formula & symmetry & method & result \\
\hline
Co$_{2}$MnSe$_{6}$ (cobalt manganese selenide) & C2/m, #12 & r²SCAN+rVV10 & mean Bader charge (Co) 0.54 e; mean Bader charge (Mn) 1.09 e; mean Bader charge (Se) -0.36 e \\
Nb2O3 & C2/c & HSE06 with spin–orbit coupling & undoped conductivity over relaxation time (third, 300 K) 33 ×10¹⁸ per Ω m s; undoped conductivity over relaxation time (third, 600 K) 34 ×10¹⁸ per Ω m s; undoped conductivity over relaxation time (third, 900 K) 36 ×10¹⁸ per Ω m s \\
LuNi intermetallic & Pnma, #62 & r²SCAN+D4 & volume 18.3 Å³/atom \\
YCoC & P42/mmc & DFT (r2SCAN) & lead of the best altermagnetic order over the best other -144.9 meV per magnetic atom \\